DFT results

Formula  Symmetry  Theory  Remark  Onset of direct absorption at 1 per μm [eV]  Calculated onset above band gap [eV]  Onset of direct absorption at 10 per μm [eV]  Direct absorption at 589 nm [per μm]  Efficiency of an ideal solar cell 0.5 μm thick by direct absorption [%]
C13H17NO2S  P-1, no. 2  r²SCAN+rVV10 shifted to the HSE06 gap  -  4.21  0.05  4.23  0.00  0.0
Mg7SBr12  R-3  r²SCAN+rVV10 shifted to the HSE06 gap  -  5.17  0.05  6.06  0.00  0.0
LiTlAgCl3  P21/m, no. 11  r²SCAN+rVV10 shifted to the HSE06 gap  -  4.19  0.09  4.45  0.00  0.0
Sr2V3O9  P21/c, no. 14  r²SCAN+U shifted to the HSE06 gap  -  4.08  0.98  4.24  0.00  0.7
Ca3UO6 (tricalcium uranate)  R-3, no. 148  r²SCAN shifted to the HSE06 gap+SOC  -  4.51  0.71  5.51  0.00  0.1
TlPbDyCl6  P-31c, no. 163  r²SCAN+rVV10 shifted to the HSE06 gap  4f levels left out  5.03  0.04  5.47  0.00  0.0
RuS3Cl8  P-1  r²SCAN+rVV10 shifted to the HSE06 gap  -  3.19  0.07  3.40  0.00  2.8